Computed values

r2SCAN+rVV10 run on orthorhombic BiSnAsS [Pmm2, #25] finished: mean atoms-in-molecules (AIM) charge on Sn = 0.89 e, mean atoms-in-molecules (AIM) charge on Bi = 0.77 e, mean atoms-in-molecules (AIM) charge on As = -0.68 e, mean atoms-in-molecules (AIM) charge on S = -0.98 e
r2SCAN+rVV10 run on Re(0001) on a Ho₂O₂Se(0001) substrate (remark: this method failed a lab check: work of separation) finished: work of separation per unit area = 1.59 J/m2